r²SCAN+rVV10 gives rhombohedral Ca2HfP2Br2 in R-3m a volume of the unit cell (hexagonal axes) of 521.2 Å³ and a number of formula units Z of 3.

r²SCAN+rVV10 gives monoclinic GeWO4 in C2/m a volume of the unit cell of 243.4 Å³ and a number of atoms in the cell of 24.

GGA-PBEsol predicts that tetragonal Sc2GaN3 in I4/mmm has a volume of the unit cell (12 atoms) of 128.5 Å³.

PBEsol+D3(BJ) predicts that rhombohedral NaCl3 in R-3m has a volume of the unit cell (hexagonal axes) of 326.7 Å³, a number of atoms in the cell of 12 and a volume per atom of 27.22 Å³.

r²SCAN gives orthorhombic K2GeAs2 in Ibam a volume of the unit cell (20 atoms) of 617.8 Å³.

GGA-PBEsol predicts that hexagonal HfBe7 in P-6m2 has a volume of the unit cell (Z = 1) of 84.14 Å³.

r²SCAN predicts that monoclinic BiSnO2F in P21/m has a volume of the unit cell of 170.4 Å³ and a number of formula units Z of 2.

GGA-PBEsol predicts that tetragonal SrZn2P2 in I4/mmm has a volume of the unit cell of 192.7 Å³ and a number of formula units Z of 2.